{"formula": "HgPb2Sn3Te6", "sg": "C2/m", "xc": "PBEsol", "volume of the unit cell (Z = 2) [Å³]": 747.6}